Ca8GaGe2 (C2/m) by r2SCAN => unit-cell volume 672.8 Å³, number of formula units Z 2